monoclinic SrHfS4 in C2/m, #12 was studied in r2SCAN+rVV10, where its unit cell volume (Z = 4) equals 543.1 Å³.

hexagonal Ta4GaGeC2 in P-6m2, #187 was studied in SOGGA, where its cell volume V equals 111.1 Å³ and its number of formula units Z equals 1.

Within HISS, trigonal Mo2Ge in P-31m, #162 is found to have a cell volume V (Z = 3) of 163.0 Å³.

LiNbO3 in P4mm was studied in PBEsol, where its unit cell volume (Z = 1) equals 61.91 Å³.

CsLaPbF6 in P321 was studied in PBEsol, where its unit cell volume equals 303.4 Å³ and its number of atoms in the cell equals 18.

Within PBEsol, monoclinic W2AlInO8 in Cm, #8 is found to have a cell volume V of 260.9 Å³, a number of formula units Z of 2 and a volume per atom of 10.87 Å³.

Within PET-OMat-S (machine-learned potential), trigonal Mn6SSe4Te in P3m1, #156 is found to have a unit cell volume (12 atoms) of 315.3 Å³.

MgSiN2 in P3m1 was studied in PBEsol, where its cell volume (4 atoms) equals 43.47 Å³.

tetragonal BaSrF4 in P4/mmm, #123 was studied in PET-MAD-S 1.6+D3(BJ) (machine-learned potential), where its unit cell volume equals 106.7 Å³ and its number of formula units Z equals 1.

orthorhombic Sc2MnRu3Si4 in C222, #21 was studied in r2SCAN, where its cell volume V equals 311.9 Å³ and its number of formula units Z equals 2.

Within r2SCAN+rVV10, orthorhombic NbO2Br in Pbcm, #57 is found to have a conventional cell volume of 277.1 Å³ and a number of atoms in the cell of 16.

Within r2SCAN, hexagonal BaNiBi3 in P6_3/mmc, #194 is found to have a unit cell volume of 302.6 Å³ and a number of atoms in the cell of 10.

Within HSE06, ZnBeSi2N4 in I-4 is found to have a cell volume (16 atoms) of 148.2 Å³.

MnNiTi2O6 in R3 was studied in PBEsol+U (remark: not the ground state), where its conventional cell volume (hexagonal axes, 30 atoms) equals 314.9 Å³.

orthorhombic B2NP in Pmn2_1, #31 was studied in HSE06, where its volume of the unit cell equals 68.29 Å³ and its number of atoms in the cell equals 8.

tetragonal Li2CuPS4 in I-42m, #121 was studied in MACE-MPA-0 (machine-learned potential), where its unit-cell volume (16 atoms) equals 301.4 Å³.